At the r2SCAN level, Hf₃V₂Al₆ in Pmmn shows a plasma frequency ω_p of 2.30 eV, a v_F,rms of 2.71 ×10⁵ m/s, a resistivity–mean free path product (ρλ) of 27.7 ×10⁻¹⁶ Ω m², a plasma frequency along the direction where it is lowest of 1.65 eV, an ω_p,max of 2.97 eV and a product of bulk resistivity and mean free path (ρ_0λ) along the optimal axis of 17.2 ×10⁻¹⁶ Ω m².

According to r2SCAN, LaYSi in I4/mmm has a plasma frequency ω_p of 2.18 eV, a v_F,rms of 2.84 ×10⁵ m/s, a resistivity–mean free path product (ρλ) of 31.0 ×10⁻¹⁶ Ω m², a plasma frequency along the direction where it is lowest of 1.22 eV, an ω_p,max of 2.53 eV and a product of bulk resistivity and mean free path (ρ_0λ) along the optimal axis of 23.1 ×10⁻¹⁶ Ω m².

At the r2SCAN level, Ir₂Cu₃ in R3̄m shows a plasma frequency ω_p of 5.80 eV, a v_F,rms of 4.87 ×10⁵ m/s, a resistivity–mean free path product (ρλ) of 9.04 ×10⁻¹⁶ Ω m², a plasma frequency along the direction where it is lowest of 4.00 eV, an ω_p,max of 6.51 eV and a product of bulk resistivity and mean free path (ρ_0λ) along the optimal axis of 7.25 ×10⁻¹⁶ Ω m².

At the r2SCAN+rVV10 level, K₂PuSnTe₄ in P2/m shows a plasma frequency ω_p of 1.58 eV, a v_F,rms of 2.35 ×10⁵ m/s, a resistivity–mean free path product (ρλ) of 50.9 ×10⁻¹⁶ Ω m², a plasma frequency along the direction where it is lowest of 0.33 eV, an ω_p,max of 2.02 eV and a product of bulk resistivity and mean free path (ρ_0λ) along the optimal axis of 30.5 ×10⁻¹⁶ Ω m².

According to r2SCAN, Y₂Ni₂Pt₅Cu in P4/mbm has a plasma frequency ω_p of 2.92 eV, a v_F,rms of 3.23 ×10⁵ m/s, a resistivity–mean free path product (ρλ) of 20.5 ×10⁻¹⁶ Ω m², a plasma frequency along the direction where it is lowest of 2.74 eV, an ω_p,max of 3.23 eV and a product of bulk resistivity and mean free path (ρ_0λ) along the optimal axis of 17.1 ×10⁻¹⁶ Ω m².

At the r2SCAN level, Hf₂Ru₅GaSi₂ in P4/mbm shows a plasma frequency ω_p of 2.63 eV, a v_F,rms of 3.74 ×10⁵ m/s, a resistivity–mean free path product (ρλ) of 29.3 ×10⁻¹⁶ Ω m², a plasma frequency along the direction where it is lowest of 1.80 eV, an ω_p,max of 3.79 eV and a product of bulk resistivity and mean free path (ρ_0λ) along the optimal axis of 17.1 ×10⁻¹⁶ Ω m².

At the r2SCAN level, Nb₂CoAl₃ in P6₃/mmc shows a plasma frequency ω_p of 2.27 eV, a v_F,rms of 2.09 ×10⁵ m/s, a resistivity–mean free path product (ρλ) of 22.0 ×10⁻¹⁶ Ω m², a plasma frequency along the direction where it is lowest of 2.22 eV, an ω_p,max of 2.37 eV and a product of bulk resistivity and mean free path (ρ_0λ) along the optimal axis of 21.9 ×10⁻¹⁶ Ω m².

At the r2SCAN level, Y₃SnS₆ in Cmc2₁ shows a plasma frequency ω_p of 1.10 eV, a v_F,rms of 2.93 ×10⁵ m/s, a resistivity–mean free path product (ρλ) of 136 ×10⁻¹⁶ Ω m², a plasma frequency along the direction where it is lowest of 0.20 eV, an ω_p,max of 1.89 eV and a product of bulk resistivity and mean free path (ρ_0λ) along the optimal axis of 48.0 ×10⁻¹⁶ Ω m².

At the r2SCAN level, ScZr₂Zn in Immm shows a plasma frequency ω_p of 3.65 eV, a v_F,rms of 3.47 ×10⁵ m/s, a resistivity–mean free path product (ρλ) of 14.1 ×10⁻¹⁶ Ω m², a plasma frequency along the direction where it is lowest of 2.97 eV, an ω_p,max of 4.33 eV and a product of bulk resistivity and mean free path (ρ_0λ) along the optimal axis of 10.4 ×10⁻¹⁶ Ω m².

At the r2SCAN level, ZrRhPt in P6₃/mmc shows a plasma frequency ω_p of 3.87 eV, a v_F,rms of 4.18 ×10⁵ m/s, a resistivity–mean free path product (ρλ) of 14.5 ×10⁻¹⁶ Ω m², a plasma frequency along the direction where it is lowest of 3.62 eV, an ω_p,max of 4.32 eV and a product of bulk resistivity and mean free path (ρ_0λ) along the optimal axis of 10.1 ×10⁻¹⁶ Ω m².

At the r2SCAN level, Ti₂Ni₂Pd in P4/mbm shows a plasma frequency ω_p of 2.83 eV, a v_F,rms of 2.71 ×10⁵ m/s, a resistivity–mean free path product (ρλ) of 18.4 ×10⁻¹⁶ Ω m², a plasma frequency along the direction where it is lowest of 2.37 eV, an ω_p,max of 3.59 eV and a product of bulk resistivity and mean free path (ρ_0λ) along the optimal axis of 11.9 ×10⁻¹⁶ Ω m².

At the r2SCAN level, La₂Pd₃CuSb₄ in P4̄m2 shows a plasma frequency ω_p of 3.44 eV, a v_F,rms of 5.35 ×10⁵ m/s, a resistivity–mean free path product (ρλ) of 24.1 ×10⁻¹⁶ Ω m², a plasma frequency along the direction where it is lowest of 3.01 eV, an ω_p,max of 3.63 eV and a product of bulk resistivity and mean free path (ρ_0λ) along the optimal axis of 21.8 ×10⁻¹⁶ Ω m².

At the r2SCAN level, Sc₂Cu₂Ge₃ in Cmcm shows a plasma frequency ω_p of 2.70 eV, a v_F,rms of 4.20 ×10⁵ m/s, a resistivity–mean free path product (ρλ) of 30.6 ×10⁻¹⁶ Ω m², a plasma frequency along the direction where it is lowest of 1.61 eV, an ω_p,max of 3.25 eV and a product of bulk resistivity and mean free path (ρ_0λ) along the optimal axis of 21.6 ×10⁻¹⁶ Ω m².

At the r2SCAN level, SrMgPt₂Ga₄ in Amm2 shows a plasma frequency ω_p of 4.54 eV, a v_F,rms of 6.92 ×10⁵ m/s, a resistivity–mean free path product (ρλ) of 17.6 ×10⁻¹⁶ Ω m², a plasma frequency along the direction where it is lowest of 3.95 eV, an ω_p,max of 5.34 eV and a product of bulk resistivity and mean free path (ρ_0λ) along the optimal axis of 12.7 ×10⁻¹⁶ Ω m².

According to r2SCAN, V5GaSi2 in I4/mcm has a plasma frequency ω_p of 2.39 eV, a v_F,rms of 2.69 ×10⁵ m/s, a resistivity–mean free path product (ρλ) of 24.2 ×10⁻¹⁶ Ω m², a plasma frequency along the direction where it is lowest of 2.30 eV, an ω_p,max of 2.57 eV and a product of bulk resistivity and mean free path (ρ_0λ) along the optimal axis of 21.4 ×10⁻¹⁶ Ω m².

According to r2SCAN, BaPdRuO₆ in P312 has a plasma frequency ω_p of 0.83 eV, a v_F,rms of 1.16 ×10⁵ m/s, a resistivity–mean free path product (ρλ) of 88.0 ×10⁻¹⁶ Ω m², a plasma frequency along the direction where it is lowest of 0.59 eV, an ω_p,max of 0.92 eV and a product of bulk resistivity and mean free path (ρ_0λ) along the optimal axis of 73.3 ×10⁻¹⁶ Ω m².